Simulation summary

Cs2GeCl2F2 in Pnma, (001)-oriented surface; r2SCAN+rVV10; surface formation energy: 0.28 J m⁻²
amorphous W30Ni25Ta20P25 (at.%); DFT (r2SCAN) (remark: a learned potential made the glass; not converged); Seebeck coefficient S at room temperature: -1.3 μV K⁻¹
NbCrMnGa in F-43m; DFT (r2SCAN); Ga 4s orbital occupancy per atom: 1.1; centroid of the occupied Ga 4s PDOS (E_F = 0): -7.54 eV; Ga 4p orbital occupancy per atom: 2.6; centroid of the occupied Ga 4p PDOS (E_F = 0): -3.25 eV
LaHf2Ir2 in I4/mmm; DFT (r2SCAN); C11: 189 GPa; C12: 118 GPa; C13: 110 GPa; C33: 185 GPa; C44: 22.4 GPa; C66: 48.0 GPa
Sr2CaIrO6 in P2_1/c; DFT (r2SCAN); Sr phonon band center: 124 1/cm; Ca phonon band center: 260 1/cm; Ir phonon band center: 202 1/cm; O phonon band center: 403 1/cm
LaPt4 in I4/mmm; DFT (r2SCAN); a: 6.449 Å; cell parameter along the c axis: 4.615 Å; mass per unit volume: 15.91 g cm⁻³; average nearest-neighbor distance ⟨d_NN⟩: 2.649 Å; average nearest-neighbor distance around La (CN = 8): 3.019 Å
CaAgSeF in P4/nmm, holes; r2SCAN with spin–orbit coupling; Seebeck coefficient at 900 K and a carrier concentration of 1e+18 cm⁻³: 752 μV K⁻¹; Seebeck coefficient at 900 K and a carrier concentration of 1e+19 cm⁻³: 554 μV K⁻¹; Seebeck coefficient at 900 K and a carrier concentration of 1e+20 cm⁻³: 357 μV K⁻¹; Seebeck coefficient at 900 K and a carrier concentration of 1e+21 cm⁻³: 169 μV K⁻¹
Ba2Mg2B2TeO10 in Cmce; DFT (r2SCAN); average on-site IFC (Ba): 119 N/m; average on-site IFC (Mg): 141 N/m; average on-site IFC (B): 630 N/m; average on-site IFC (Te): 748 N/m; average on-site IFC (O): 278 N/m
Sc6Co2Sb in Immm; DFT (r2SCAN); formation energy per atom: -0.39 eV/atom
Ti4Rh2N in Fd-3m; DFT (r2SCAN); color coordinate L*: 76; color coordinate a*: 2; b*: -4; CIE 1976 a,b chroma: 5
CuFe3Ni3 in R3m; PBEsol+DMFT; max. long-lived d moment (PM state): 1.897 μ_B; maximum equal-time d-shell moment: 2.420 μ_B
Ni4RhPd4 in I4/mmm; DFT (r2SCAN); modulus of rigidity: 73.7 GPa; Young's modulus: 197 GPa; ν: 0.33; mass per unit volume: 10.8 g cm⁻³; incompressibility K: 196 GPa; universal anisotropy: 0.73
Ca2HfO4 in Pbca; DFT (r2SCAN); C11: 206 GPa; C12: 105 GPa; C13: 87.8 GPa; C22: 230 GPa; C23: 104 GPa; C33: 207 GPa
monazite-type CaSO4 in P21/c, neutral O interstitial, 24-atom cell; hybrid DFT (HSE06); maximum host-atom displacement Δr_max: 0.821 Å
Tl6TeO6 in R-3, (11-20)-oriented surface, terminated by Tl over O, from the bulk band edges; hybrid DFT (HSE06); surface electron affinity: 2.54 eV
SrMgO2 in Pnma, free carriers (electrons); r2SCAN with spin–orbit coupling; maximum S²σ/τ at room temperature: 2.6 ×10¹⁰ W/(m K² s); maximum S²σ/τ at 600 K: 7.1 ×10¹⁰ W/(m K² s); maximum S²σ/τ at 900 K: 13 ×10¹⁰ W/(m K² s)